Computed values

- Ca₄PdZn in P4/mmm, no. 123: r²SCAN nearest neighbours (Ca–Pd) 3.07 Å, nearest neighbours (Ca–Zn) 3.13 Å
- LaMgAg₂Al in I4̄m2, no. 119: r²SCAN permittivity at 633 nm (ε1) -9.2, permittivity at 633 nm (ε2) 13
- α-BeH2 in Ibam: r2SCAN+D3 formation energy -0.08 eV per atom; vs measured: BeH2 (amorphous): formation enthalpy -19 kJ/mol
- Cu2CdGeSe4 in I-4, on the lattice of Cu2ZnGeSe4: B3PW91 computed band gap 1.44 eV; vs measured: unstrained Cu2CdGeSe4 (α, stannite type, I-42m): band gap 1.2 eV
- BiNiO3 in P-1: r2SCAN+U energy above hull 26 meV/atom, density 8.87 g/cm³, formation energy with spin-orbit coupling -1.094 eV/atom
- AcPuN3 in C2/m: r2SCAN shifted to the HSE06 gap computed onset above band gap 0.14 eV, onset of direct absorption at 10 per μm 2.39 eV, direct absorption at 589 nm 7.9 per μm, efficiency of an ideal solar cell 0.5 μm thick by direct absorption 25.4 %
- LaRhAs in P6̄m2, no. 187: r²SCAN bulk over shear modulus 3.66, longitudinal sound speed 4.32 km/s, transverse sound speed 1.93 km/s, mean sound speed 2.18 km/s, Debye temperature 231 K, minimum lattice thermal conductivity 0.58 W/(m K)
- Pb₂U₃Se₈ in C2/m, no. 12: r2SCAN+rVV10 plasma frequency 0.63 eV, rms Fermi velocity 1.18 ×10⁵ m/s, resistivity times mean free path 174 ×10⁻¹⁶ Ω m², lowest plasma frequency 0.12 eV, highest plasma frequency 0.97 eV, resistivity times mean free path along best axis 90.9 ×10⁻¹⁶ Ω m²
- ordered Mo₀.₅W₀.₅Al₅ in P321, no. 150, superlattice with a 2 + 2 repeat: GGA-PBEsol bulk modulus 130 GPa
- Ag₃CuCl₄ in I4̄2m, no. 121: r2SCAN+rVV10 electrons per atom (filled shells, Ag 4d) 9.9, band centre from the valence band top (filled shells, Ag 4d) -3.27 eV, electrons per atom (filled shells, Cu 3d) 9.8, band centre from the valence band top (filled shells, Cu 3d) -0.94 eV, electrons per atom (filled shells, Cl 3p) 5.6, band centre from the valence band top (filled shells, Cl 3p) -4.50 eV
- Ba6SnO2 in C2/m: r2SCAN+rVV10 log moment slope with log volume 0.03, hydrostatic bulk modulus 9.5 GPa
- transjordanite (Ni₂P), (101̄1) slab, spin-unpolarized: r²SCAN work function 4.76 eV